formula, space group, method, result
lithium tungsten oxide (Li4WO5), P-1, DFT (r2SCAN), volume of the unit cell 176.8 Å³; number of formula units Z 2; volume per atom 8.840 Å³
GeSi7, R-3m, DFT (r2SCAN), volume of the unit cell (hexagonal axes) 981.6 Å³; number of formula units Z 6
Lu3Sc2Ge3, P63/mcm, DFT (PBEsol), volume of the unit cell (Z = 2) 335.4 Å³
zircon-type VYO4, -, DFT (r2SCAN), volume of the unit cell 319.7 Å³; number of atoms in the cell 24; volume per atom 13.32 Å³
Sc4PdZn, P4/mmm, DFT (r2SCAN), volume of the unit cell 122.8 Å³; number of formula units Z 1; volume per atom 20.47 Å³
bismuth cobalt oxide (BiCoO4), P2/c, r²SCAN+U, volume of the unit cell (Z = 2) 130.2 Å³; volume per atom 10.85 Å³
KSiO4B, P321, DFT (r2SCAN), volume of the unit cell 209.2 Å³; number of formula units Z 2
cesium mercury chloride (Cs3Hg2Cl7), Pmm2, hybrid DFT (HSE06), volume of the unit cell 403.2 Å³; number of formula units Z 1
beta-cristobalite SiO2, I-42d, DFT (r2SCAN), volume of the unit cell 180.4 Å³; number of atoms in the cell 12
Al4N2PAs, Pmm2, DFT (LDA), volume of the unit cell (Z = 1) 119.0 Å³
Mn, P6_3/mmc, DFT (PBEsol), volume of the unit cell 62.50 Å³; number of atoms in the cell 6; volume per atom 10.42 Å³
lanthanum silver aluminum silicide (La2Ag4Al3Si), P-4m2, DFT (r2SCAN), volume of the unit cell 210.0 Å³; number of atoms in the cell 10